Calculated properties

r2SCAN+rVV10 gives BeAlF5 (Cmc2_1) a magnetic moment of 0.00 μB/formula unit. r2SCAN+rVV10 predicts that Cs2SnCl4 (I4/mmm) has a net moment of 0.00 μB/formula unit. r2SCAN+rVV10 gives fresnoite-type Rb2V3O8 (remark: the magnetic order is undecided) a net magnetic moment of 1.00 μB per formula unit. r²SCAN predicts that Gd2NiAl4Si2 (I4/mmm) (remark: another spin order may be lower) has a total magnetization of 14.46 μB per formula unit. r²SCAN gives SrLa2Se4 (I-42d) a magnetic moment per formula unit of 0.00 μB. PBEsol+SOC gives MnNiSe3 (R-3) (remark: not the ground state) a total magnetic moment of 2.09 μB/formula unit. HSE03 predicts that C1b MnPtSn has a magnetic moment per formula unit of 4.22 μB. GGA-PBE gives La2Co6Ge3 (P-62m) (remark: another spin order may be lower) a magnetic moment per formula unit of 6.97 μB.